DFT-PBEsol run on Cd4Zn2Se5Te (Cm) finished: unit cell volume = 651.6 Å³, number of formula units Z = 2
MS2 run on tetragonal AcAgOS (No. 129) finished: unit cell volume (Z = 2) = 156.1 Å³
rVV10 run on monoclinic PS (No. 15) finished: unit cell volume (Z = 16) = 748.1 Å³
DFT (r2SCAN) run on MgPt2Sb (Fm-3m) finished: unit cell volume (Z = 4) = 278.1 Å³, volume per atom = 17.38 Å³
DFT-PBEsol run on β′-AuZn finished: unit cell volume (Z = 1) = 30.79 Å³, volume per atom = 15.39 Å³
DFT (r2SCAN) run on cubic H₃NaPd (No. 221) finished: unit cell volume (5 atoms) = 45.75 Å³
OFR2 run on cubic BeTe (No. 216) finished: unit cell volume = 178.9 Å³, number of formula units Z = 4
r2SCAN+rVV10 run on tetragonal BiIn₇K₂ (No. 99) finished: unit cell volume = 310.5 Å³, number of atoms in the cell = 10, volume per atom = 31.05 Å³
DFT (r2SCAN) run on Hg4Te3S (P-43m) finished: unit cell volume = 264.6 Å³, number of atoms in the cell = 8
DFT (r2SCAN) run on cubic In₄IrRh₃ (No. 229) finished: unit cell volume = 264.4 Å³, number of atoms in the cell = 16
r2SCAN+SOC run on Ti2MoSb (P4/mmm) finished: unit cell volume (Z = 1) = 69.06 Å³
DFT (r2SCAN) run on tetragonal GaPd₁₂Y₃ (No. 123) finished: unit cell volume (16 atoms) = 265.0 Å³
MS2 run on tetragonal GaZn₃ (No. 139) finished: unit cell volume = 118.1 Å³, number of formula units Z = 2
HSE06+D3 run on rhombohedral AsSbTe₃ (No. 160) finished: unit cell volume (hexagonal axes) = 418.6 Å³, number of atoms in the cell = 15, volume per atom = 27.91 Å³
GFN1-xTB (tight binding) run on tetragonal LiPd₈ (No. 139) finished: unit cell volume (18 atoms) = 276.6 Å³
SevenNet-0 (machine-learned potential) run on trigonal AsGa₃N₅Sb₃ (No. 156) finished: unit cell volume (12 atoms) = 220.1 Å³